First-principles data

compound, space group, case, method, remark, result
Sr3Ti2VO8, P-3m1, -, r²SCAN+U, -, CBM effective mass 0.66 m_e
CsRb2KH4, P4/mmm, -4.5% biaxial strain parallel to (001), r²SCAN, without LO-TO splitting, highest optical phonon frequency at Γ 762 cm⁻¹